Compound	Symmetry	Theory	Result
AsTeCl	P3m1, No. 156	r2SCAN+rVV10	distance to the convex hull 0.0 meV/atom; cohesive energy 2.70 eV per atom; crystallographic density Dx 4.93 g/cm^3; formation energy with SOC -0.405 eV per atom
Y2TeO6	P321	r2SCAN	distance to the convex hull 12 meV/atom; cohesive energy 5.84 eV per atom; crystallographic density Dx 5.42 g/cm^3; formation energy with SOC -2.770 eV per atom
BaHgBr4	I4_1/a, No. 88	r2SCAN+rVV10	distance to the convex hull 34 meV/atom; cohesive energy 3.00 eV per atom; crystallographic density Dx 5.28 g/cm^3; formation energy with SOC -1.512 eV per atom
FrRb3H4	I4/mmm, No. 139	r2SCAN+rVV10	distance to the convex hull 15 meV/atom; crystallographic density Dx 3.55 g/cm^3; formation energy with SOC -0.253 eV per atom
Rb3ThCl7	Cm, No. 8	r2SCAN+rVV10	distance to the convex hull 50 meV/atom; cohesive energy 4.08 eV per atom; crystallographic density Dx 3.28 g/cm^3; formation energy with SOC -2.439 eV per atom
InPuCl5	C2/c, No. 15	r2SCAN+rVV10	distance to the convex hull 226 meV/atom; cohesive energy 3.62 eV per atom; crystallographic density Dx 4.31 g/cm^3; formation energy with SOC -1.788 eV per atom
Lu2Br3	C2/m	r2SCAN+rVV10	distance to the convex hull 27 meV/atom; cohesive energy 4.35 eV per atom; crystallographic density Dx 6.58 g/cm^3
Fr2TlYI6	Fm-3m, No. 225	r2SCAN+rVV10	distance to the convex hull 41 meV/atom; crystallographic density Dx 5.02 g/cm^3; formation energy with SOC -1.455 eV per atom
C22H32F12N8P2Pd	P-1, No. 2	r2SCAN+rVV10	distance to the convex hull 193 meV/atom; cohesive energy 4.57 eV per atom; crystallographic density Dx 1.93 g/cm^3
Rb2NpCl4F2	C2/m, No. 12	r2SCAN+U	distance to the convex hull 13 meV/atom; crystallographic density Dx 3.97 g/cm^3
FrTe2O6	R-3m, No. 166	r2SCAN	distance to the convex hull 0.0 meV/atom; crystallographic density Dx 6.66 g/cm^3; formation energy with SOC -1.254 eV per atom
Ca3SbP	P2_1/c, No. 14	r2SCAN+rVV10	distance to the convex hull 29 meV/atom; cohesive energy 3.86 eV per atom; crystallographic density Dx 3.24 g/cm^3; formation energy with SOC -1.259 eV per atom
CsKNbF6	P-31c, No. 163	r2SCAN	distance to the convex hull 43 meV/atom; cohesive energy 4.70 eV per atom; crystallographic density Dx 3.11 g/cm^3
RbPb2PuO6	R3, No. 146	r2SCAN	distance to the convex hull 123 meV/atom; cohesive energy 4.51 eV per atom; crystallographic density Dx 7.59 g/cm^3; formation energy with SOC -1.845 eV per atom
PbGe3Br8	R-3m, No. 166	r2SCAN+rVV10	distance to the convex hull 33 meV/atom; cohesive energy 2.91 eV per atom; crystallographic density Dx 4.78 g/cm^3; formation energy with SOC -0.627 eV per atom
Ra2VBr6	P2_1/c, No. 14	r2SCAN+U+rVV10	distance to the convex hull 7 meV/atom; crystallographic density Dx 5.50 g/cm^3; formation energy with SOC -2.064 eV per atom